Calculated properties

Task: estimate the HSE06 result for TcKCsO4 (No. 11).
Answer: calculated band gap 1.64 eV

Q: What does r²SCAN+SOC give for CuNiSr2P2 (No. 187)?
A: The calculated band gap is 0.00 eV.

Q: What does r²SCAN+U give for NiGeTeO6 (P-31c)?
A: The calculated band gap is 2.91 eV.

Task: estimate the HSE06 result for CaFeVP4O14 (No. 1).
Answer: calculated band gap 1.14 eV

Q: What does GW (G₀W₀@HSE06) give for InNaCs2H6 (No. 225) (pressure: 4.5 GPa)?
A: The calculated band gap is 3.63 eV.

Task: estimate the HSE06 result for RhPmH6 (No. 166) (remark: 4f levels left out).
Answer: calculated band gap 2.12 eV

Task: estimate the HSE06 result for Ba3In(BO3)3 (R-3).
Answer: calculated band gap 5.46 eV

Q: What does GGA-PBEsol give for Ag2P2S7 (No. 12)?
A: The calculated band gap is 0.00 eV.

Q: What does evGW@r²SCAN give for Al2In4P3Sb2As (No. 146)?
A: The calculated band gap is 0.51 eV.

Q: What does HSE06 give for ZrK2Cl4F2 (No. 12)?
A: The calculated band gap is 4.96 eV.

Q: What does HSE06 give for AcTeF (No. 187)?
A: The calculated band gap is 1.76 eV.

Task: estimate the HSE12s result for AlPdNi (No. 125) (superlattice with 2/2 periodicity).
Answer: calculated band gap 0.00 eV

Q: What does HSE06 give for AmLi3Sb2 (No. 164)?
A: The calculated band gap is 0.00 eV.

Q: What does r²SCAN give for Sn2Pd4Sr (No. 136)?
A: The calculated band gap is 0.00 eV.

Q: What does TASK give for Hg3Zn3Se5Te (No. 156)?
A: The calculated band gap is 0.00 eV.

Task: estimate the DD-r²SCANH with spin-orbit coupling result for Tl2Te3O7 (No. 2).
Answer: calculated band gap 4.30 eV

Task: estimate the r²SCAN+U+rVV10 result for (NH4)2Ni(SO4)2·6H2O (No. 14).
Answer: calculated band gap 5.14 eV

Q: What does rev-vdW-DF2 give for Ni2AsTe2 (No. 194)?
A: The calculated band gap is 0.00 eV.

Q: What does r²SCAN+U give for pyrochlore Sc2Mn2O7?
A: The calculated band gap is 1.87 eV.

Q: What does HSE06 give for Al6TeO12 (No. 2)?
A: The calculated band gap is 4.40 eV.

Q: What does HSE06 give for FrHS2O6F2 (No. 15)?
A: The calculated band gap is 7.57 eV.

Q: What does r²SCAN give for Ni3MgSr2Ge4 (No. 115)?
A: The calculated band gap is 0.00 eV.

Q: What does GGA-PBEsol give for In3AlP2Sb2 (P3m1) (-1% biaxial strain in the (10-10) plane)?
A: The calculated band gap is 0.00 eV.

Task: estimate the HSE06 result for AgCdFeF6 (P42nm).
Answer: calculated band gap 3.27 eV